Tl₈Br₄Cl₃F (C2/m, #12) by r2SCAN+rVV10 => distance to the convex hull 59 meV per atom, energy of cohesion 2.96 eV per atom, D_calc 6.66 g cm⁻³, formation energy per atom including spin-orbit coupling -1.023 eV per atom
(NH₄)₂Zn(H₂P₂O₇)₂·2H₂O (P1̄, #2) by r2SCAN+rVV10 => distance to the convex hull 1 meV per atom, energy of cohesion 4.27 eV per atom, D_calc 2.29 g cm⁻³
NiLuF₆ (C2/m, #12) by r2SCAN+U => distance to the convex hull 70 meV per atom, D_calc 4.99 g cm⁻³
InP₃O₉ (Cc, #9) by r2SCAN meta-GGA => distance to the convex hull 0.0 meV per atom, energy of cohesion 5.20 eV per atom, D_calc 3.37 g cm⁻³; vs expt.: density 3.44 g/cm³ (monoclinic, calculated from lattice parameters)
Cs3Al2P3 (P21/m) by r2SCAN+rVV10 => distance to the convex hull 0.0 meV per atom, energy of cohesion 3.32 eV per atom, D_calc 3.87 g cm⁻³
Ti₂Gd₂O₇ pyrochlore by r2SCAN meta-GGA => distance to the convex hull 0.0 meV per atom, energy of cohesion 6.98 eV per atom, D_calc 6.58 g cm⁻³; vs expt.: density 6660 kg/m³
Y₃Ba₂Si₂O₈F₅ (Pba2, #32) by r2SCAN meta-GGA => distance to the convex hull 3 meV per atom, energy of cohesion 6.47 eV per atom, D_calc 4.77 g cm⁻³
PbSeHBr (C2/m, #12) by r2SCAN+rVV10 => distance to the convex hull 27 meV per atom, energy of cohesion 2.95 eV per atom, D_calc 6.00 g cm⁻³, formation energy per atom including spin-orbit coupling -0.483 eV per atom
AcTlCl₄ (Pnma, #62) by r2SCAN+rVV10 => distance to the convex hull 0.0 meV per atom, energy of cohesion 4.31 eV per atom, D_calc 5.62 g cm⁻³, formation energy per atom including spin-orbit coupling -2.366 eV per atom
EuBa₂B₆O₁₂ (R3̄, #148) by r2SCAN meta-GGA => distance to the convex hull 4 meV per atom, energy of cohesion 6.58 eV per atom, D_calc 4.09 g cm⁻³
Pu₂HgLiO₈ (Cmmm, #65) by r2SCAN meta-GGA => distance to the convex hull 64 meV per atom, energy of cohesion 4.70 eV per atom, D_calc 8.24 g cm⁻³, formation energy per atom including spin-orbit coupling -2.168 eV per atom
GaIn₄Tl₃I₈ (R3̄m, #166) by r2SCAN+rVV10 => distance to the convex hull 65 meV per atom, energy of cohesion 2.54 eV per atom, D_calc 5.52 g cm⁻³, formation energy per atom including spin-orbit coupling -0.482 eV per atom